First-principles data

DFT-HSE06 run on a-GeSe (atomic ratio Ge:Se = 31:69) (remark: a learned potential made the glass) finished: calculated E_g (without band tails) = 2.196 eV
DFT-HSE06 run on a-SiAsTeS (atomic ratio Si:As:Te:S = 9:13:22.6:55.4) (remark: a learned potential made the glass) finished: calculated E_g (without band tails) = 2.117 eV